Computed values

With PET-OMAD-S (machine-learned potential), we obtain for a neutral Si interstitial in Ge4SiC (I-4m2) (30-atom cell, from the pure elements) a defect formation enthalpy ΔHf of 0.40 eV.
With HSE06, we obtain for the (110) surface plane of AlNi₂V (Fm3̄m) (10.1 Å thick layer) a calculated E_gap of 0.00 eV. In experiments on bulk AlNi2V (Heusler, Fm-3m), the band gap is 0 eV (a metal, no gap).
Calculations on MgPt6Ge (P4/mmm) with r2SCAN yield an average volume per atom of 15.1 A^3/atom.
With r2SCAN+SOC, we obtain for BaCo₄Sb₁₂ skutterudite an orbital moment μL of Co for spins parallel to the a axis of 0.036 μ_B.
Calculations on the (001) surface plane of Ag₂BiCuSe₄ (I4̄2m) with r2SCAN+rVV10 yield a specific surface energy of 0.42 J/m^2.
Calculations on ScMgNiPt (F-43m) with r2SCAN yield a density of states at the Fermi energy including spin-orbit interaction of 0.58 per eV per atom and a binding energy per atom relative to free atoms (SOC included) of 4.59 eV per atom.
Calculations on Ga₂S₃ (Cm) (-0.8% [001] uniaxial strain) with HSE06 yield a calculated smallest direct gap of 2.640 eV. As measured, unstrained Ga2S3 (Cc) has a band gap of 2.8 eV.
Calculations on Co₂Fe₃ (I4/mmm) with r2SCAN yield a maximum on-site magnetic moment of 3.07 μ_B, a volume magnetization μ0M of 2.50 T, a magnitude of the spin polarization at the Fermi level of 21 % and an energy change from FM to the most stable non-FM ordering of 181 meV per magnetic atom. When Co0.4Fe0.6 (alloy) is measured, the saturation magnetisation is 2.45 T (film, electrodeposited with boron reducer, as deposited).